DFT results

According to r²SCAN, CsK2Sc(PO4)2 (P-3m1) has a magnetic moment per formula unit of 0.00 μB.
At the DFT-LDA level, CsCl-type uranium arsenide shows a total magnetic moment per formula unit of 2.34 μB.
At the r2SCAN+U level, Na2CaNpBr8 (P2/m) shows a magnetic moment per formula unit of 0.00 μB.
At the r²SCAN level, Ir5Si3 (Cmcm) shows a magnetic moment of 0.00 μB per formula unit.
According to PBE+U, LiMn3O6 (Cm) (remark: other calculations of this phase find no net moment) has a magnetic moment per formula unit of 10.0 μB.
According to optB88-vdW, CrGaSe3 (Cmc21) (remark: other calculations of this phase find no net moment) has a magnetic moment per formula unit of 3.0 μB.
According to r2SCAN+rVV10, NaLuHf2O6 (R3) has a magnetic moment of 0.00 μB per formula unit.
At the r2SCAN+rVV10 level, Hg3InBr3Cl3 (R-3) shows a total spin moment per formula unit of 0.00 μB.
According to HSE, Sr2FeMoO6 (I4/mmm) (remark: doubtful) has a total magnetic moment of 4.0 μB/formula unit.
At the r²SCAN level, V4ZnSnC2 (P-6m2) shows a magnetic moment per formula unit of 0.00 μB.
According to BEEF-vdW, CaPd6Ag (P4/mmm) has a total spin moment of 0.00 μB/formula unit.
At the r²SCAN level, CaAgN (I4/mmm) shows a total magnetic moment of 0.00 μB/formula unit.